Formula, Space group, Method, Result
double perovskite Cs2KTbCl6, -, r2SCAN+rVV10, per-atom electron population of the occupied Cs(5p) states 6.0; occupied Cs 5p band centre relative to the VBM -6.05 eV; per-atom electron population of the occupied K(3p) states 6.0; occupied K 3p band centre relative to the VBM -10.58 eV; per-atom electron population of the occupied Tb(5d) states 1.7; per-atom electron population of the occupied Cl(3p) states 5.6
Rb4ScSbCl12, #123, r2SCAN+rVV10, per-atom electron population of the occupied Cl(3p) states 5.5; occupied Cl 3p band centre relative to the VBM -1.81 eV
Hf2ZrNiPd3As4, #6, DFT-r2SCAN, per-atom electron population of the occupied Hf(5d) states 3.1; centroid of the occupied Hf 5d PDOS (E_F = 0) -3.27 eV; per-atom electron population of the occupied Zr(4d) states 3.0; centroid of the occupied Zr 4d PDOS (E_F = 0) -3.04 eV; per-atom electron population of the occupied Ni(3d) states 8.9; centroid of the occupied Ni 3d PDOS (E_F = 0) -2.06 eV
C4H14Cl2N2, P21/c, r2SCAN+rVV10, per-atom electron population of the occupied Cl(3p) states 5.7; occupied Cl 3p band centre relative to the VBM -0.48 eV
PdPt5Zn6, #10, DFT-r2SCAN, per-atom electron population of the occupied Pd(4d) states 9.5; centroid of the occupied Pd 4d PDOS (E_F = 0) -3.18 eV; per-atom electron population of the occupied Pt(5d) states 9.3; centroid of the occupied Pt 5d PDOS (E_F = 0) -3.40 eV; per-atom electron population of the occupied Zn(3d) states 10; centroid of the occupied Zn 3d PDOS (E_F = 0) -7.43 eV
Sc4COS2, #10, DFT-r2SCAN, per-atom electron population of the occupied Sc(3d) states 1.7; centroid of the occupied Sc 3d PDOS (E_F = 0) -3.47 eV; per-atom electron population of the occupied C(2p) states 3.5; centroid of the occupied C 2p PDOS (E_F = 0) -2.86 eV; per-atom electron population of the occupied O(2p) states 5.0; centroid of the occupied O 2p PDOS (E_F = 0) -6.27 eV
Sr3AuGa3Ge2, #189, DFT-r2SCAN, per-atom electron population of the occupied Ge(4s) states 1.6; centroid of the occupied Ge 4s PDOS (E_F = 0) -7.97 eV; per-atom electron population of the occupied Ge(4p) states 3.4; centroid of the occupied Ge 4p PDOS (E_F = 0) -1.75 eV
Hf2Fe3Ge, #194, DFT-r2SCAN, per-atom electron population of the occupied Hf(5d) states 3.2; centroid of the occupied Hf 5d PDOS (E_F = 0) -2.48 eV; per-atom electron population of the occupied Fe(3d) states 6.8; centroid of the occupied Fe 3d PDOS (E_F = 0) -2.44 eV; per-atom electron population of the occupied Ge(4s) states 1.3; centroid of the occupied Ge 4s PDOS (E_F = 0) -9.82 eV
Zr4IrAu, #123, DFT-r2SCAN, per-atom electron population of the occupied Zr(4d) states 3.0; centroid of the occupied Zr 4d PDOS (E_F = 0) -1.83 eV; per-atom electron population of the occupied Ir(5d) states 8.0; centroid of the occupied Ir 5d PDOS (E_F = 0) -3.29 eV; per-atom electron population of the occupied Au(5d) states 9.5; centroid of the occupied Au 5d PDOS (E_F = 0) -5.22 eV
AgAu6Zn2, C2/m, DFT-r2SCAN, per-atom electron population of the occupied Ag(4d) states 9.9; centroid of the occupied Ag 4d PDOS (E_F = 0) -4.87 eV; per-atom electron population of the occupied Au(5d) states 9.8; centroid of the occupied Au 5d PDOS (E_F = 0) -4.60 eV; per-atom electron population of the occupied Zn(3d) states 10; centroid of the occupied Zn 3d PDOS (E_F = 0) -7.72 eV
Ta3Ga, #63, DFT-r2SCAN, per-atom electron population of the occupied Ta(5d) states 4.0; centroid of the occupied Ta 5d PDOS (E_F = 0) -2.13 eV; per-atom electron population of the occupied Ga(4s) states 1.1; centroid of the occupied Ga 4s PDOS (E_F = 0) -7.49 eV; per-atom electron population of the occupied Ga(4p) states 2.5; centroid of the occupied Ga 4p PDOS (E_F = 0) -3.18 eV
LaF3, #165, DFT-r2SCAN, per-atom electron population of the occupied La(5d) states 0.9; occupied La 5d band centre relative to the VBM -2.15 eV; per-atom electron population of the occupied La(4f) states 0.2; occupied La 4f band centre relative to the VBM -1.38 eV; per-atom electron population of the occupied F(2p) states 5.5; occupied F 2p band centre relative to the VBM -1.31 eV